DFT results

WMo2Te6 (Cm) was studied in HSE06+D3, where its cell volume V (18 atoms) equals 415.8 Å³.

rhombohedral Al$_{2}$NP (R3m) was studied in HSE06, where its cell volume V (hexagonal axes, 12 atoms) equals 179.2 Å³.

Within r2SCAN+rVV10, monoclinic B$_{2}$SO$_{6}$ (P2$_{1}$/c) is found to have a cell volume V (36 atoms) of 388.1 Å³.

rhombohedral Co$_{3}$Ge$_{2}$Te$_{2}$ (R$\bar{3}$m) was studied in MACE-MPA-0 (machine-learned potential) (remark: doubtful: it relaxed to a cell whose proportions differ from the given one's by over 8%), where its cell volume V (hexagonal axes, 21 atoms) equals 366.0 Å³ and its volume per atom equals 17.43 Å³.

monoclinic Ac$_{2}$AlVO$_{6}$ (C2/m) was studied in r2SCAN+U, where its cell volume V equals 241.0 Å³, its number of formula units Z equals 2 and its volume per atom equals 12.05 Å³.

Within MACE-MPA-0 (machine-learned potential), tetragonal TiWRu$_{2}$ (P4/mmm) is found to have a cell volume V of 58.08 Å³ and a number of formula units Z of 1.

trigonal In$_{2}$AlP$_{3}$ (P3m1) was studied in r²SCAN, where its cell volume V equals 143.6 Å³ and its number of atoms in the cell equals 6.

Zr2Nb3N5 (R-3m) was studied in PET-MAD-S 1.6 (machine-learned potential), where its cell volume V (hexagonal axes) equals 340.1 Å³, its number of atoms in the cell equals 30 and its volume per atom equals 11.34 Å³.

Within r²SCAN, cubic thallium manganese chloride is found to have a cell volume V (Z = 1) of 125.2 Å³.

orthorhombic Li$_{7}$OF$_{5}$ (Cmcm) was studied in r²SCAN, where its cell volume V equals 422.8 Å³ and its number of formula units Z equals 4.

trigonal Sr$_{3}$PbSn$_{2}$O$_{9}$ (P$\bar{3}$m1) was studied in CHGNet 0.3.0 (machine-learned potential), where its cell volume V equals 218.2 Å³, its number of formula units Z equals 1 and its volume per atom equals 14.55 Å³.

orthorhombic AgPS$_{3}$ (Immm) was studied in r2SCAN+SOC, where its cell volume V equals 492.9 Å³ and its number of atoms in the cell equals 20.

orthorhombic CsRbCo$_{2}$O$_{6}$ (Pmc2$_{1}$) was studied in r²SCAN, where its cell volume V equals 355.2 Å³, its number of formula units Z equals 2 and its volume per atom equals 17.76 Å³.

weberite-type calcium pyroantimonate was studied in HSE06, where its cell volume V (Z = 4) equals 557.9 Å³.

orthorhombic In$_{4}$AlP$_{4}$Sb (Imm2) was studied in MS0, where its cell volume V equals 525.6 Å³ and its number of formula units Z equals 2.

Within PBEsol, Pt7Co (I4/mmm) (remark: not the ground state) is found to have a cell volume V of 233.4 Å³, a number of atoms in the cell of 16 and a volume per atom of 14.59 Å³.

orthorhombic B$_{4}$PAsSb$_{2}$ (Pmm2) was studied in PBEsol, where its cell volume V (Z = 1) equals 120.3 Å³ and its volume per atom equals 15.04 Å³.

orthorhombic Ba$_{2}$MnO$_{3}$ (Pnma) was studied in r2SCAN+U, where its cell volume V (Z = 4) equals 425.0 Å³.

Within r²SCAN, tetragonal BaClF$_{5}$ (I4/mcm) is found to have a cell volume V (28 atoms) of 449.4 Å³.

tetragonal Sc$_{2}$TiNbGe$_{2}$ (P$\bar{4}$m2) was studied in r²SCAN, where its cell volume V (Z = 1) equals 112.4 Å³ and its volume per atom equals 18.73 Å³.

Within LDA, silver (Ag) is found to have a cell volume V of 65.24 Å³, a number of atoms in the cell of 4 and a volume per atom of 16.31 Å³.

Within r²SCAN, tetragonal Cd$_{2}$STe (P$\bar{4}$m2) is found to have a cell volume V of 120.3 Å³ and a number of formula units Z of 1.

orthorhombic LiDyOF$_{2}$ (Cmcm) was studied in r²SCAN, where its cell volume V equals 232.0 Å³, its number of atoms in the cell equals 20 and its volume per atom equals 11.60 Å³.

hexagonal iron germanide (P6/mmm) was studied in r²SCAN, where its cell volume V (Z = 3) equals 88.96 Å³ and its volume per atom equals 14.83 Å³.